Simulation summary

[r²SCAN+U] cobalt metagermanate (CoGeO3) (No. 15): elastic constant (C11) = 224 GPa, elastic constant (C12) = 92.8 GPa, elastic constant (C13) = 90.6 GPa, elastic constant (C22) = 193 GPa, elastic constant (C23) = 113 GPa, elastic constant (C33) = 259 GPa
[r2SCAN] CaRhSn (Pnma): elastic constant (C11) = 103 GPa, elastic constant (C12) = 53.9 GPa, elastic constant (C13) = 67.8 GPa, elastic constant (C22) = 118 GPa, elastic constant (C23) = 88.0 GPa, elastic constant (C33) = 133 GPa
[r2SCAN] Cs2Mg(H2P2O7)2·2H2O (No. 2): elastic constant (C45) = 1.8 GPa, elastic constant (C46) = 1.0 GPa, elastic constant (C56) = 1.5 GPa
[r2SCAN] Pd2RuY4 (No. 166): elastic constant (C11) = 125 GPa, elastic constant (C12) = 54.4 GPa, elastic constant (C13) = 61.3 GPa, elastic constant (C33) = 105 GPa, elastic constant (C44) = 46.6 GPa, elastic constant (C14) = 16.9 GPa
[r2SCAN] Ga3GeRh2Sc2 (No. 8): elastic constant (C46) = 2.9 GPa
[r2SCAN] Al3AuHf3NiRh (No. 174): elastic constant (C11) = 259 GPa, elastic constant (C12) = 93.5 GPa, elastic constant (C13) = 127 GPa, elastic constant (C33) = 216 GPa, elastic constant (C44) = 109 GPa
[r2SCAN] CrPd2Pt8 (No. 12): elastic constant (C44) = 94.5 GPa, elastic constant (C55) = 63.9 GPa, elastic constant (C66) = 92.1 GPa, elastic constant (C15) = -6.5 GPa, elastic constant (C25) = 0.3 GPa, elastic constant (C35) = 9.9 GPa
[r2SCAN] InPd4 (No. 12) (remark: elastically unstable): elastic constant (C46) = -47.6 GPa
[r2SCAN] AgGaO4Zn2 (No. 121): elastic constant (C11) = 174 GPa, elastic constant (C12) = 137 GPa, elastic constant (C13) = 124 GPa, elastic constant (C33) = 137 GPa, elastic constant (C44) = 33.5 GPa, elastic constant (C66) = 53.0 GPa
[r2SCAN] CNb2Si (No. 194): elastic constant (C11) = 313 GPa, elastic constant (C12) = 143 GPa, elastic constant (C13) = 173 GPa, elastic constant (C33) = 358 GPa, elastic constant (C44) = 194 GPa
[r²SCAN+rVV10] La5Se5S (C2/m): elastic constant (C44) = 16.4 GPa, elastic constant (C55) = 46.7 GPa, elastic constant (C66) = 17.4 GPa, elastic constant (C15) = -20.2 GPa, elastic constant (C25) = 1.6 GPa, elastic constant (C35) = 20.5 GPa
[r2SCAN] CoIr2Pt (P4mm): elastic constant (C11) = 572 GPa, elastic constant (C12) = 128 GPa, elastic constant (C13) = 198 GPa, elastic constant (C33) = 379 GPa, elastic constant (C44) = 166 GPa, elastic constant (C66) = 107 GPa
[r2SCAN] Sc6SiZn5 (No. 65): elastic constant (C44) = 74.1 GPa, elastic constant (C55) = 79.2 GPa, elastic constant (C66) = 24.4 GPa
[r2SCAN] Ru5Ta4Zn (No. 123): elastic constant (C11) = 295 GPa, elastic constant (C12) = 236 GPa, elastic constant (C13) = 200 GPa, elastic constant (C33) = 342 GPa, elastic constant (C44) = 94.9 GPa, elastic constant (C66) = 115 GPa
[r2SCAN] yttrium ruthenate pyrochlore: elastic constant (C11) = 340 GPa, elastic constant (C12) = 142 GPa, elastic constant (C44) = 94.9 GPa
[r²SCAN+rVV10] ScTa2S6 (C2/m): elastic constant (C44) = 47.6 GPa, elastic constant (C55) = 32.1 GPa, elastic constant (C66) = 25.9 GPa, elastic constant (C15) = 5.6 GPa, elastic constant (C25) = 10.9 GPa, elastic constant (C35) = 36.3 GPa
[r²SCAN+rVV10] AsLaSbY (No. 160): elastic constant (C11) = 119 GPa, elastic constant (C12) = 35.4 GPa, elastic constant (C13) = 49.4 GPa, elastic constant (C33) = 110 GPa, elastic constant (C44) = 57.4 GPa, elastic constant (C14) = 18.9 GPa
[r²SCAN+rVV10] C8H11Cl2CuN2 (P-1): elastic constant (C45) = -0.4 GPa, elastic constant (C46) = -2.4 GPa, elastic constant (C56) = -2.6 GPa
[r2SCAN] CdSSeZn (No. 156): elastic constant (C11) = 84.8 GPa, elastic constant (C12) = 45.1 GPa, elastic constant (C13) = 41.3 GPa, elastic constant (C33) = 120 GPa, elastic constant (C44) = 18.2 GPa, elastic constant (C14) = -0.6 GPa
[r2SCAN] LaNi4Zn (No. 65): elastic constant (C44) = 39.2 GPa, elastic constant (C55) = 84.9 GPa, elastic constant (C66) = 40.4 GPa
[r2SCAN] AuOTi3 (No. 63): elastic constant (C44) = 80.2 GPa, elastic constant (C55) = 85.2 GPa, elastic constant (C66) = 84.7 GPa
[r²SCAN+rVV10] KLaS4Si (No. 4): elastic constant (C11) = 59.2 GPa, elastic constant (C12) = 13.0 GPa, elastic constant (C13) = 16.1 GPa, elastic constant (C22) = 50.3 GPa, elastic constant (C23) = 10.0 GPa, elastic constant (C33) = 41.1 GPa
[r2SCAN] PdPtZn2 (No. 123): elastic constant (C11) = 256 GPa, elastic constant (C12) = 138 GPa, elastic constant (C13) = 152 GPa, elastic constant (C33) = 216 GPa, elastic constant (C44) = 86.6 GPa, elastic constant (C66) = 91.9 GPa
[r2SCAN] Co4HfIr (No. 216): elastic constant (C11) = 330 GPa, elastic constant (C12) = 166 GPa, elastic constant (C44) = 85.7 GPa